r2SCAN meta-GGA gives MnRhZr2 (P4/mmm, #123) a Zr magnetic moment of -0.41 μ_B, a Mn magnetic moment of 3.33 μ_B and a Rh magnetic moment of -0.04 μ_B.

r2SCAN+rVV10 gives C6H7BrClN (Pca2_1, #29) an average Bader volume of C of 10.6 Å³, an average Bader volume of H of 4.8 Å³, an average Bader volume of N of 13.5 Å³, an average Bader volume of Br of 41.0 Å³ and an average Bader volume of Cl of 29.2 Å³.

r2SCAN meta-GGA gives Al8Ba3Y (R3m, #160) a Re εr at 633 nm wavelength of -5.6 and an optical dielectric constant (imaginary part, 633 nm) of 20.

r2SCAN+rVV10 predicts that Cl4Cs2F2Os (I4/mmm, #139) has a magnetization M of 0.00 μ_B/atom.

r2SCAN meta-GGA predicts that the (100) surface of CaHf2Rh3 (P4/mmm) (ending in CaHf2 over 3 Rh) has a vacuum work function of 3.59 eV.

r2SCAN shifted to the HSE06 gap predicts that Eu2GeMoO8 (I-4, #82) has a RI at 589 nm (polarization ⊥ c) of 2.19 and a refractive index n in the crystallographic c direction at λ = 589 nm of 2.16.

r2SCAN meta-GGA gives Cu7IrZn4 (P-1, #2) an Ir 5d partial density of states at the Fermi level per eV per Ir atom of 0.69, a Cu 3d partial density of states at the Fermi level per eV per Cu atom of 0.096 and a Zn 3d partial density of states at the Fermi level per eV per Zn atom of 0.008.

r2SCAN + SOC gives mobile holes (h⁺) in monoclinic As2Se3 a Seebeck coefficient α for a doping density of 1e+18/cm³ at 900 K of 694 μV/K, a Seebeck coefficient α for a doping density of 1e+19/cm³ at 900 K of 498 μV/K, a Seebeck coefficient α for a doping density of 1e+20/cm³ at 900 K of 302 μV/K and a Seebeck coefficient α for a doping density of 1e+21/cm³ at 900 K of 124 μV/K.

r2SCAN+U predicts that Ba3FeO9Ru2 (P6_3/mmc, #194) (for T = 300 K) (remark: metallic, and in good metals electrons carry most of the heat; the lattice part leaves out scattering by electrons, so may be too high) has a lattice contribution to the thermal conductivity parallel to a of 3.6 W m-1 K-1, a lattice thermal conductivity κl in the b direction of 3.6 W m-1 K-1 and a lattice part of the thermal conductivity along c of 3.7 W m-1 K-1.

r2SCAN+rVV10 gives Br3SrTl (P2_1/m, #11) a per-atom electron population of the occupied Tl(6s) states of 2.0, a centre of gravity of the occupied Tl 6s states with respect to the top of the valence band of -3.14 eV, a per-atom electron population of the occupied Tl(6p) states of 0.8, a per-atom electron population of the occupied Br(4p) states of 5.6 and a centre of gravity of the occupied Br 4p states with respect to the top of the valence band of -1.47 eV.

r2SCAN meta-GGA gives CF2SmTb (P3m1, #156) a V/N of 15.4 Å3/atom.

HSE06 hybrid DFT gives AlAsInP (Pmm2, #25) (+1.5% strain applied along the [001] axis) a softest optical mode frequency at q = 0 (negative if unstable) of 51.82 cm^-1.